DFT results

According to r2SCAN meta-GGA, intermetallic Ti9Ta4Al11 (Cmmm) has a density of states at the Fermi level of 0.53 per eV per atom.

At the r2SCAN meta-GGA level, intermetallic La2MgIn2 (P4/mbm) shows a volume scaling exponent of the magnetic moment of 0.08 and a bulk modulus of 46.5 GPa.

According to r²SCAN+D3(BJ), a sheet of HfZrVS6 (R3) (1 layer) has a D(E) averaged from about 0.2 eV below to about 0.2 eV above EF of 0.352 states/eV per atom, a spin polarization around the Fermi energy of 98.29 % and a largest atomic spin magnetic moment of 1.165 Bohr magnetons.

At the r²SCAN+rVV10 level, the barium copper tin phosphide BaCuSnP (P4/nmm) shows an unscreened free-electron (Drude) plasma energy of 5.17 eV, an unscreened plasma energy (minimum over polarisation directions) of 1.14 eV, a lowest plasmon energy of 12.28 eV, a −Re(ε)/Im(ε) at a wavelength of 633 nm of 0.30 and a solar absorptance of an opaque sample of 46 %.

According to r²SCAN + spin-orbit coupling, C2H5N5 (P3_1) has a valence-band spin splitting of 1 meV and an energy separation of the spin-split conduction bands of 0.00 meV.

According to r2SCAN meta-GGA, intermetallic La2Mg (I4/mmm) has a σ_abs/V for a small spherical nanoparticle in water at λ = 400–700 nm of 19 μm²/μm³ and a σ_abs/V for a small spherical nanoparticle in water at λ = 700–1350 nm of 4.9 μm²/μm³.

At the r²SCAN+rVV10 with HSE06 band edges level, the orthorhombic Ba2ZnSb2(110)/trigonal CuScS2(11-20) heterointerface shows a valence band lineup (Ba2ZnSb2 measured from CuScS2) of 1.36 eV and a conduction band lineup (Ba2ZnSb2 measured from CuScS2) of 0.13 eV.

At the DFT (PBEsol) level, intermetallic Lu3Ru2Pt (P4/mmm) shows a V/N of 18.2 Å^3/atom.